Computed values

monoclinic PdAgGa3 (C2/m, monoclinic) by r2SCAN -> calculated band gap 0.0 eV
orthorhombic Nb3MoRu2 (Cmmm, orthorhombic) by SOGGA -> E_f -0.2 eV atom⁻¹
tetragonal Al2SnTe (I-42d, tetragonal) by r²SCAN+rVV10 -> r2SCAN-BTE phonon thermal conductivity at 300 K, maximised over all directions 19.31 W/(m K)
cubic Pd(100)/hexagonal BaAgP(10-10) by r²SCAN+rVV10 (remark: this method failed a lab check: work of separation) -> work per unit area to separate the interface into two free surfaces 2.63 J/m²
triclinic C15H18N2O5 (P-1, triclinic) by r²SCAN+rVV10 -> m_e* 13.00 mₑ
LiMn(PO4)F (P-1) by r²SCAN+U -> hole mass 18° off [111] 3.6 mₑ, hole mass m_h at 3° off the b-axis 14 mₑ
tetragonal CaHf2Rh3 (P4/mmm, tetragonal) by r2SCAN -> shear modulus G 50.5 GPa, tensile modulus 133 GPa, ν 0.32, crystallographic density D_x 10.6 g/cm^3, inverse volume compressibility 120 GPa, universal anisotropy 0.11
NbV2S6 (C2/m) by r²SCAN+rVV10 -> C44 39.2 GPa, C55 35.0 GPa, C66 28.3 GPa, C15 11.0 GPa, C25 0.6 GPa, C35 26.2 GPa
monoclinic MoWGe2Si2 (C2/m, monoclinic) by PBEsol -> average DOS within approximately ±0.2 eV of the Fermi level 0.156 states/eV per atom, Hill shear modulus 171.9 GPa, Young's modulus (Voigt–Reuss–Hill average) 403.2 GPa, direction-averaged Drude plasma frequency 2.588 eV, directionally averaged resistivity–mean free path product 43.04 10⁻¹⁶ Ω m², Poisson's ratio from the Hill-averaged bulk and shear moduli 0.173
Sr2MgSbO6 (R-3), 121Sb Mössbauer spectrum by r2SCAN -> chemical isomer shift of antimony with respect to InSb 8.83 mm/s, e²qQ for Sb -0.17 mm/s, main component V_zz of the EFG tensor at Sb 0.39 ×10²¹ V/m², (V_xx − V_yy)/V_zz at the Sb site 0.00
glassy TiO2, H at an interstitial site (H_{i}), mean value for the sites sampled by HSE06 (remark: this method failed its lab check; a learned potential made the glass; the carrier often lies away from the defect) -> (+/0) thermodynamic transition level above the valence band edge 3.57 eV, (+/0) thermodynamic transition level below the conduction band edge 0.67 eV
Li3Ga (Fm-3m), -3.6% biaxial strain in the (110) plane, other dimensions held by PBEsol -> lowest q = 0 optical phonon frequency ν_opt (minus sign if imaginary) 219.8 cm^-1
tetragonal LuFe2Si2 (I4/mmm, tetragonal) by r2SCAN -> Curie temperature T_C 1010 K, magnetic transition temperature from mean-field theory (MFT) 1700 K, Curie–Weiss temperature 1700 K, bandwidth of the spin-wave dispersion 775 meV
glassy Si16.8Al9.2Zr9.2B4.8O33.6N26.4 by r²SCAN+rVV10 (remark: a learned potential made the glass) -> site-averaged Al Born charge 2.84 e, site-averaged B Born charge 2.14 e, site-averaged N Born charge -2.44 e, site-averaged O Born charge -2.10 e, site-averaged Si Born charge 3.32 e, site-averaged Zr Born charge 4.61 e
orthorhombic SrLaInO4 (Pca21, orthorhombic), O vacancy defect (v_{O}), Wyckoff site 4a, x = 0.03, y = 0.46, z = 0.78 by r²SCAN with HSE06 band edges (remark: further charges may be stable) -> (2+/+) thermodynamic transition level above the valence band edge 2.46 eV, (2+/+) thermodynamic transition level below the conduction band edge 1.85 eV, (+/0) thermodynamic transition level above the valence band edge 2.70 eV, (+/0) thermodynamic transition level below the conduction band edge 1.61 eV
rhombohedral Cs3Ag3P2 (R-3m, rhombohedral) by a thermal average over PBEsol's bands (fitted to HSE06's, with spin-orbit coupling) -> conductivity effective mass of holes from the HSE06 band structure 1.459 mₑ
trigonal Ir7Rh2(0001) surface (P-31m, trigonal), thickness t = 13.2 Å by PBEsol -> surface energy per unit area 2.6 J/m²
FrLiCdPo2 (I-4m2) by r²SCAN+rVV10 -> E_f -0.9 eV atom⁻¹
monoclinic Ag2CdSiSeS3 (Cm, monoclinic) by r²SCAN + spin-orbit coupling (remark: The undoped crystal's own electrons and holes change the coefficient by 10 μV/K or more up to 10¹⁸ per cm³ at 900 K, and the second set's often at heavier doping and lower temperature too. Those values hang on the gap, and on giving electrons and holes the same relaxation time. r2SCAN usually makes a gap too narrow. HSE06 gives these bands a gap of 1.85 eV) -> undoped electrical conductivity over relaxation time along the best-conducting direction at 900 K 0.0052 ×10¹⁸ per Ω m s, second-largest principal value of intrinsic σ/τ at 900 K 0.0048 ×10¹⁸ per Ω m s, undoped electrical conductivity normalised by relaxation time τ (third principal axis, 900 K) 0.0035 ×10¹⁸ per Ω m s
rhombohedral Mg2Y2Pt3 (R-3m, rhombohedral) by OFR2 -> average DOS within approximately ±0.2 eV of the Fermi level 0.495 states/eV per atom
cubic NdMg2(110)/SiC(110) [F-43m] by r²SCAN+rVV10 (remark: this method failed a lab check: work of separation) -> work per unit area to separate the interface into two free surfaces 2.95 J/m²
rhombohedral Cd5Zn2S6Se (R3m, rhombohedral), uniaxial [0001] strain of -3% by vdW-DF -> calculated direct gap E_g,dir 1.434 eV
monoclinic Na5EuNbP4 (Cc, monoclinic) by r²SCAN shifted to the HSE06 gap -> RI (long-wavelength limit) 2.57, high-frequency dielectric constant 6.61, n(589 nm) 2.79, birefringence Δn at long wavelengths 0.266, optical birefringence at 589 nm 0.328, threshold energy for direct absorption of 1 per micrometer 1.49 eV
tetragonal Sc2Ir4AlSi3 (P-4m2, tetragonal) by r2SCAN -> wavelength of the reflectance dip 560 nm, minimum reflectance of the dip 46 %
fergusonite LaNbO4 (C2/c) by PBEsol -> lowest q = 0 optical phonon frequency ν_opt (minus sign if imaginary) 111.3 cm^-1, direction-averaged optical dielectric constant 4.926, direction-averaged n(0) 2.219; vs experiment: refractive index 2.105 (at 589 nm, middle principal value)
triclinic Ag2CoPdF6 (P-1, triclinic) by r²SCAN+U -> Néel temperature 5.9 K, magnetic transition temperature from mean-field theory (MFT) 7.9 K, Curie–Weiss temperature 5.4 K, bandwidth of the spin-wave dispersion 2.5 meV, maximum spin-wave velocity 0.46 km s⁻¹, lowest magnon propagation speed 0.16 km s⁻¹
monoclinic C12H10Cl2N2S2 (P21/c, monoclinic) by r²SCAN+rVV10 -> m_e* 3.20 mₑ
monoclinic K2SrUCl8 (P2/m, monoclinic) by r²SCAN+U -> energy above the hull (EAH) 70 meV/atom, crystallographic density D_x 2.76 g/cm^3
trigonal Ce2S2Te (P-3m1, trigonal) by PBEsol -> Hill shear modulus 27.43 GPa, Young's modulus (Voigt–Reuss–Hill average) 70.93 GPa, C11 90.89 GPa, C12 50.56 GPa, C13 38.25 GPa, C33 80.92 GPa
film of cubic Pd3Sn(100) on rhombohedral BaB2O4(11-20) by r²SCAN+rVV10 with HSE06 band edges (remark: this method failed a lab check: a barrier's change between two metals on one substrate) -> electron barrier height 3.05 eV, hole barrier height 3.68 eV
V7Fe6 (R-3m) by r2SCAN -> volume magnetization μ_0M 0.64 T, P(E_F) 6 %
orthorhombic BaCuV2O7 (Pnma, orthorhombic) by r²SCAN and HSE06 -> total (electronic + ionic) dielectric constant 9